DFT results

HSE06 gives orthorhombic divanadium nitride in Pbcn, no. 60 a calculated band gap Eg of 0.00 eV. r2SCAN predicts that ZrCrAl4 in Pmma has a net magnetization of 0.00 μ_B/atom. r2SCAN gives orthorhombic Nb3GaSi in Cmmm, no. 65 a mean ε2 over 800–2500 nm (interband only, no Drude term) of 38. HSE06+D3(BJ) predicts that Ga4SeS3 in Cm has a V/N of 21.5 Å3/atom.